## TiTa4W3 (space group Pmmm)
Ziman's formula (on r²SCAN's electron-phonon coupling, with PBEsol's spin-orbit correction) results
temperature coefficient of the phonon-limited resistivity at 300 K (r2SCAN, with any spin-orbit correction): 0.361 % per K

## Mg2Au (space group I4/mcm)
Ziman's formula (on r²SCAN's electron-phonon coupling, with PBEsol's spin-orbit correction) results
temperature coefficient of the phonon-limited resistivity at 300 K (r2SCAN, with any spin-orbit correction): 0.357 % per K

## Hf2GaC (space group P63/mmc), spin-orbit: if heavy
Ziman's formula (on r²SCAN's electron-phonon coupling, with PBEsol's spin-orbit correction) results
temperature coefficient of the phonon-limited resistivity at 300 K (r2SCAN, with any spin-orbit correction): 0.372 % per K

## CaIrSn2 (space group Cmcm)
Ziman's formula (on r²SCAN's electron-phonon coupling, with PBEsol's spin-orbit correction) results
temperature coefficient of the phonon-limited resistivity at 300 K (r2SCAN, with any spin-orbit correction): 0.352 % per K

## Li3CdTl2 (space group P4/mmm)
Ziman's formula (on r²SCAN's electron-phonon coupling, with PBEsol's spin-orbit correction) results
temperature coefficient of the phonon-limited resistivity at 300 K (r2SCAN, with any spin-orbit correction): 0.347 % per K